{"formula": "Pt3Si", "sg": "#62", "case": "substitutional germanium on the silicon site, substitution level 1/8", "xc": "HSE06", "substitution energy [eV]": 0.98}
{"formula": "Sr2AuZn4Si3", "sg": "#115", "xc": "r²SCAN", "unscreened plasma energy of free electrons [eV]": 4.51, "least unscreened plasma energy over polarisations [eV]": 2.65, "lowest plasmon [eV]": 13.18, "sunlight absorbed by an opaque piece [%]": 46, "daylight through a 10 nm film [%]": 24, "width of hyperbolic range [eV]": 0.10}